Calculations on CuNi3O6 in #65 with r2SCAN+DMFT at 600 K yield a resistivity's change with a tenth of the assumed scattering rate of 43 % and a paramagnet's electronic thermal conductivity at 600 K by DMFT of 6.4 W/(m K). Calculations on CaMgMnTi3O8 in #160 (double counting: following, bands: pbesol, kelvin: 600) with PBEsol+DMFT at 600 K yield a resistivity's change with a tenth of the assumed scattering rate of 50 %.